First-principles data

CoRh2Pt in P4/mmm was studied in r2SCAN, where its interband ε2 (0.5 eV) equals 88, its interband ε2 (0.75 eV) equals 81, its interband ε2 (1 eV) equals 74, its interband ε2 (1.25 eV) equals 56, its interband ε2 (1.5 eV) equals 44 and its interband ε2 (2 eV) equals 29. La3Mg in I4/mmm was studied in r2SCAN, where its interband ε2 (3 eV) equals 7.4 and its interband ε2 (5 eV) equals 3.4. Y2InSn2 in P4/mbm was studied in r2SCAN, where its interband ε2 (3 eV) equals 15 and its interband ε2 (5 eV) equals 6.5. LiPd6Pt in Fm-3m was studied in r2SCAN, where its interband ε2 (3 eV) equals 8.4 and its interband ε2 (5 eV) equals 4.5. Within r2SCAN, Ni2IrSi in P4/mmm is found to have an interband ε2 (3 eV) of 16 and an interband ε2 (5 eV) of 7.8. Mg2Pd2In in R-3m was studied in r2SCAN, where its interband ε2 (0.5 eV) equals 19, its interband ε2 (0.75 eV) equals 12, its interband ε2 (1 eV) equals 13, its interband ε2 (1.25 eV) equals 14, its interband ε2 (1.5 eV) equals 10 and its interband ε2 (2 eV) equals 5.4. AgAu4In in C2/m was studied in r2SCAN, where its interband ε2 (0.5 eV) equals 98, its interband ε2 (0.75 eV) equals 37, its interband ε2 (1 eV) equals 20, its interband ε2 (1.25 eV) equals 11, its interband ε2 (1.5 eV) equals 8.1 and its interband ε2 (2 eV) equals 7.5. Within r2SCAN, Ba2Pt4Ge3As in P-4m2 is found to have an interband ε2 (0.5 eV) of 65, an interband ε2 (0.75 eV) of 32, an interband ε2 (1 eV) of 27, an interband ε2 (1.25 eV) of 27, an interband ε2 (1.5 eV) of 22 and an interband ε2 (2 eV) of 14. InGaO2 in R-3m was studied in r2SCAN, where its interband ε2 (0.5 eV) equals 9.3, its interband ε2 (0.75 eV) equals 7.9, its interband ε2 (1 eV) equals 6.9, its interband ε2 (1.25 eV) equals 6.7, its interband ε2 (1.5 eV) equals 7.1 and its interband ε2 (2 eV) equals 9.7. ErSi2 in Cmcm was studied in r2SCAN, where its interband ε2 (3 eV) equals 12 and its interband ε2 (5 eV) equals 11. Within r2SCAN, Sr2Cu4ZnGe3 in P-4m2 is found to have an interband ε2 (0.5 eV) of 71, an interband ε2 (0.75 eV) of 34, an interband ε2 (1 eV) of 29, an interband ε2 (1.25 eV) of 21, an interband ε2 (1.5 eV) of 19 and an interband ε2 (2 eV) of 13. Within r2SCAN, ZrCo4Si2 in P42/mnm is found to have an interband ε2 (0.5 eV) of 65, an interband ε2 (0.75 eV) of 42, an interband ε2 (1 eV) of 37, an interband ε2 (1.25 eV) of 37, an interband ε2 (1.5 eV) of 34 and an interband ε2 (2 eV) of 25. TbIr2Si2 in P4/nmm was studied in r2SCAN, where its interband ε2 (0.5 eV) equals 41, its interband ε2 (0.75 eV) equals 32, its interband ε2 (1 eV) equals 38, its interband ε2 (1.25 eV) equals 27, its interband ε2 (1.5 eV) equals 17 and its interband ε2 (2 eV) equals 16. Within r2SCAN, ZnGa2Al in P4/mmm is found to have an interband ε2 (0.5 eV) of 90, an interband ε2 (0.75 eV) of 48, an interband ε2 (1 eV) of 44, an interband ε2 (1.25 eV) of 63, an interband ε2 (1.5 eV) of 41 and an interband ε2 (2 eV) of 25. YHf4S8 in R-3m was studied in r2SCAN, where its interband ε2 (3 eV) equals 11 and its interband ε2 (5 eV) equals 3.9. Within r2SCAN, Ni2CuAl in P4/mmm is found to have an interband ε2 (3 eV) of 10 and an interband ε2 (5 eV) of 7.3.